{"formula": "Ni8 Rh1 Te8", "sg": "Fm-3m", "xc": "r²SCAN", "mean atoms-in-molecules (AIM) charge on Ni [e]": 0.06, "mean atoms-in-molecules (AIM) charge on Rh [e]": -0.18, "mean atoms-in-molecules (AIM) charge on Te [e]": -0.04}